DFT results

Task: estimate the r2SCAN meta-GGA result for BiTa$_{3}$O$_{9}$ in No. 11.
Answer: average electronic permittivity ε$_{el}$ 5.51

Task: estimate the r2SCAN meta-GGA result for half-Heusler LiAlGe.
Answer: average electronic permittivity ε$_{el}$ 13.49